First-principles data

At the r²SCAN level, tetragonal HfCo2Si2 [I4/mmm, No. 139] shows a single-crystal elastic constant C11 of 345 GPa, a single-crystal elastic constant C12 of 139 GPa, a single-crystal elastic constant C13 of 132 GPa, a single-crystal elastic constant C33 of 369 GPa, a single-crystal elastic constant C44 of 127 GPa and a single-crystal elastic constant C66 of 148 GPa. At the r²SCAN level, a neutral Ca vacancy (site 1 of 2) in triclinic Ba5Sr4Ca4 [P-1, No. 2] (26-atom cell) shows a mean radial shift ⟨Δr⟩ of the defect's first neighbours (negative if inward) of -0.246 Å and a largest displacement magnitude among host-lattice atoms of 0.825 Å. At the r2SCAN with HSE06 band edges level, a Mg vacancy in tetragonal MgAl2SiN4 [I-42m, No. 121] (remark: further charges may be stable) shows a zero-phonon energy for electron capture at a centre of charge -1 of 1.94 eV, a relaxation energy for electron capture in charge state -1 of 0.74 eV, an avg. phonon energy (e⁻ capture at q = -1) of 82 meV, a Huang–Rhys factor S (lower bound, electron capture, q = -1) of 9.0, a classical NMP barrier (e⁻ capture, initial charge state -1) of 0.49 eV and a free-to-bound emission peak (radiative electron capture, initial q = -1) of 1.20 eV. According to r2SCAN+rVV10, monoclinic SrCaLa2Se4 [P2/m, No. 10] has a K0 of 62 GPa. At the r²SCAN level, tetragonal MnPtAu2 [I4/mmm, No. 139] shows a Mn-projected spin moment magnitude from a calculation with spin-orbit coupling of 4.19 μ_B and a Pt-projected spin moment magnitude from a calculation with spin-orbit coupling of 0.20 μ_B. According to r²SCAN, orthorhombic Na2HgGaF8 [Cmmm, No. 65] has a ⟨q_Bader⟩(Na) of 0.91 e, a ⟨q_Bader⟩(Hg) of 1.62 e, a ⟨q_Bader⟩(Ga) of 2.20 e and a ⟨q_Bader⟩(F) of -0.70 e. At the r2SCAN with HSE06 band edges level, S-site F in monoclinic Cu2Ga2SeS3 [C2, No. 5] (site 4c at 0.25 0.24 0.25, in the growth that favours it most) shows a formation energy E_f of the defect with charge +1 for a Fermi level at the top of the valence band of 0.61 eV, a formation energy E_f of the defect with charge -1 for a Fermi level at the top of the valence band of 3.15 eV, a formation energy E_f of the defect with charge -2 for a Fermi level at the top of the valence band of 5.68 eV and a formation energy E_f of the defect with charge -3 for a Fermi level at the top of the valence band of 7.93 eV. According to r²SCAN, tetragonal CoRh2Al4 [P4/mmm, No. 123] has a single-crystal elastic constant C11 of 282 GPa, a single-crystal elastic constant C12 of 76.2 GPa, a single-crystal elastic constant C13 of 117 GPa, a single-crystal elastic constant C33 of 248 GPa, a single-crystal elastic constant C44 of 80.3 GPa and a single-crystal elastic constant C66 of 51.8 GPa. According to r²SCAN, orthorhombic BaAg4O3 [Cmcm, No. 63] has an average volume per atom of 17.9 Å3/atom. According to r²SCAN, orthorhombic Sc5ZrAl6 [Immm, No. 71] has a K0 of 86 GPa. At the r2SCAN+rVV10 level, CrTeSe [P3m1] shows a L* of 67, an a* coordinate in CIELAB color space of -6, a b* (CIELAB color) of -8 and a metric chroma C*ab of 10. At the HSE06 level, a complex of Hf-site Si and Hf-site Ga in hafnium zirconate (HfZrO4) [Pc, No. 7] (an ordered alloy) shows a defect magnetic moment μ in the q = 0 state of 1 μ_B and a defect magnetic moment μ in the q = -1 state of 0 μ_B. According to r2SCAN+U, Co7(HPO4)4(PO4)2 [P-1] has a NN H–O separation of 1.02 Å, a NN P–O separation of 1.52 Å and a NN Co–O separation of 2.02 Å. According to PBEsol+D3, tetragonal In4P2BiSb [P-4m2, No. 115] has an average volume per atom of 30.2 Å3/atom. At the r2SCAN+SOC level, β-indium(II) selenide (remark: The undoped crystal's own electrons and holes change the coefficient by 10 μV/K or more up to 10¹⁸ per cm³ at 900 K, and the second set's often at heavier doping and lower temperature too. Those values hang on the gap, and on giving electrons and holes the same relaxation time. r2SCAN usually makes a gap too narrow. HSE06 gives these bands a gap of 1.18 eV) shows an undoped electrical conductivity over relaxation time at 600 K of 0.00074 ×10¹⁸ per Ω m s and an undoped electrical conductivity over relaxation time at 900 K of 0.021 ×10¹⁸ per Ω m s. According to r2SCAN with HSE06 band edges, a Cu vacancy in monoclinic Cu2Al2Se3S [C2, No. 5] has an acceptor level (0/1-) above Ev of 0.12 eV and an acceptor level (0/1-) below Ec of 2.34 eV. According to r²SCAN, orthorhombic Th2Ru2Tl [Cmmm, No. 65] has an imaginary part of the interband dielectric function at 3 eV of 19 and an imaginary part of the interband dielectric function at 5 eV of 12. According to r²SCAN, Mg4IrCu2 [R-3m] has a reflectivity at 450 nm of 66 %, a reflectivity at 550 nm of 64 %, a reflectivity at 633 nm of 56 % and a reflectivity at 650 nm of 56 %. According to r²SCAN, Sm3CuSnS7 [P63] has a largest electro-optic tensor element rij of 1.81 pm/V, a largest EO figure of merit n³r of 33.1 pm/V and a largest electro-optic n³r normalised to the permittivity along the field of 2.25 pm/V. At the r²SCAN level, orthorhombic ZrTi2Sb3 [Pmc21, No. 26] shows a K0 of 88 GPa. At the r2SCAN+rVV10 level, orthorhombic ZrGeSeS3 [Cmc21, No. 36] (at 600 K) shows a v_median of heat carriers along the axis of smallest κ of 1.3 km s⁻¹ and a κ-weighted median phonon lifetime for transport along the least conductive direction of 30 ps. At the r2SCAN+rVV10 level, Pm-3m Ti3InN(111) on Cmce Bi2TeO6(110) shows a shortest nearest-neighbor distance across the interface of 1.78 Å and an interface dipole barrier of 0.13 eV. According to r²SCAN, CsKBiF6 [P-31c] has a ⟨q_Bader⟩(Cs) of 0.95 e, a ⟨q_Bader⟩(K) of 0.91 e, a ⟨q_Bader⟩(Bi) of 2.53 e and a ⟨q_Bader⟩(F) of -0.73 e. According to r²SCAN, rhombohedral CuSiBiS [R3m, No. 160] has an average volume per atom of 23.2 Å3/atom.